Formula & Symmetry & System & Functional & Result & observed \\
\hline
w-aluminium nitride & - & -3% uniaxial deformation along [1$\bar{1}$00] & r2SCAN+D3(BJ) & calculated minimum direct band gap 5.066 eV & unstrained AlN (wurtzite, P63mc): band gap 6.2 eV (298 K) \\
trigonal In$_2$ZrS$_4$Cl$_2$ & P$\bar{3}$m1, #164 & - & HSE06+D3 & calculated bandgap energy 2.2 eV & - \\
LiNiO2 & I41/a & - & r2SCAN+U & mass density 4.84 g/cm³; energy relative to competing phases 4 meV per atom & LiNiO2 (R-3m): density 4.78 g/cm³ \\
orthorhombic Ca$_2$CO$_4$ & Pnma, #62 & - & DD-r2SCANH & minimum direct energy gap less the fundamental gap with the dielectric-dependent hybrid DD-r²SCANH 0.00 eV & - \\
tetragonal potassium hexachloropalladate & I4/mmm, #139 & - & r2SCAN meta-GGA & formation enthalpy -1.3 eV/atom & K2PdCl6 (Fm-3m): formation enthalpy -1187 kJ/mol (single crystal, 298 K) \\
cubic lutetium mononitride & Fm$\bar{3}$m, #225 & (001) surface, 11.8 Å slab & DFT (PBE) & CBM depth below vacuum 3.1 eV & - \\
monoclinic Ba$_2$Mn$_2$CP$_2$ & C2/m, #12 & double counting: fixed, kelvin: 600 & PBEsol+DMFT at 600 K with a fixed double counting & DMFT magnetic-ion character of the band-edge states (lesser of the two edge values, 0 if there is no gap or a broad band defines it) 0.0 % & - \\
scheelite strontium tungsten oxide & I4$_1$/a, #88 & - & r2SCAN meta-GGA & high-frequency dielectric constant ε$_∞$ 3.34; frequency of the lowest-lying optic mode at the zone centre 75 1/cm; highest optical phonon frequency for q → 0 including the nonanalytic term 933 1/cm & - \\